Q: What does r²SCAN+rVV10 give for wurtzite MgSe (P63mc)?
A: The total spin moment per formula unit is 0.00 μB.

Task: estimate the r2SCAN meta-GGA result for CrPd4Au4 (I4/mmm) (remark: not the ground state).
Answer: total spin moment per formula unit 3.94 μB

Task: estimate the r²SCAN+rVV10 result for Ag2MgSiTe4 (I-4).
Answer: total spin moment per formula unit 0.00 μB

Task: estimate the r2SCAN meta-GGA result for Fe7Al2 (P-3m1).
Answer: total spin moment per formula unit 17.21 μB

Task: estimate the TPSS result for CoSi (Pmmn).
Answer: total spin moment per formula unit 0.44 μB

Q: What does r2SCAN meta-GGA give for MgNiRh4In2 (P4/mmm)?
A: The total spin moment per formula unit is 2.30 μB.

Task: estimate the DFT (PBE) result for YMnB3C (Pbam) (remark: another spin order may be lower).
Answer: total spin moment per formula unit 0.92 μB

Q: What does r²SCAN+rVV10 give for Zn3Te4 (C2/c)?
A: The total spin moment per formula unit is 0.00 μB.

Q: What does PBEsol+SOC give for CeCoGe (P4/nmm)?
A: The total spin moment per formula unit is 1.19 μB.

Task: estimate the r²SCAN+rVV10 result for K2(SeH)Br (P21/m).
Answer: total spin moment per formula unit 0.00 μB

Task: estimate the DFT (PBE) result for Bi2FeRuO6 (R3) (remark: another spin order may be lower).
Answer: total spin moment per formula unit 4.84 μB

Q: What does r²SCAN+rVV10 give for KTlWO4 (C2/c)?
A: The total spin moment per formula unit is 0.00 μB.

Task: estimate the r2SCAN meta-GGA result for BaSr2CoSi2O8 (P-3m1) (remark: another spin order may be lower).
Answer: total spin moment per formula unit 3.00 μB

Task: estimate the r2SCAN meta-GGA result for Nb3Se4 (P63/m).
Answer: total spin moment per formula unit 0.00 μB

Q: What does r2SCAN meta-GGA give for Ti12ON2 (P312)?
A: The total spin moment per formula unit is 0.00 μB.

Task: estimate the HSEsol result for InGa15Te8Se32 (I-4).
Answer: total spin moment per formula unit 0.00 μB

Q: What does optB88-vdW give for TiYAl2O6 (P4/mmm) (remark: another spin order may be lower)?
A: The total spin moment per formula unit is 1.0 μB.

Q: What does r2SCAN meta-GGA give for Li3Ni7TiO11 (P1)?
A: The total spin moment per formula unit is 0.00 μB.

Q: What does r²SCAN+rVV10 give for HfGaSb (P4/nmm)?
A: The total spin moment per formula unit is 0.00 μB.

Task: estimate the r²SCAN+rVV10 result for Cr2GeTe3 (P21/m) (remark: the magnetic order is undecided).
Answer: total spin moment per formula unit 6.95 μB

Q: What does r2SCAN meta-GGA give for Rh3Te2 (Cmcm)?
A: The total spin moment per formula unit is 0.00 μB.

Task: estimate the PBEsol+SOC result for Ba2Cu2Cr2TeS5 (Pm) (remark: another spin order may be lower).
Answer: total spin moment per formula unit 6.00 μB

Q: What does r²SCANh give for NaNbN2 (R-3m)?
A: The total spin moment per formula unit is 0.00 μB.

Q: What does r²SCAN+U give for Li2CoF4 (C2/m) (remark: the magnetic order is undecided)?
A: The total spin moment per formula unit is 3.00 μB.